DFT results

* Ra2GaF7 (#12): r²SCAN+rVV10 conventional cell volume 331.8 Å³, number of formula units Z 2
* Cs2TaBr6 (#164): WC unit cell volume (9 atoms) 294.9 Å³, volume per atom 32.77 Å³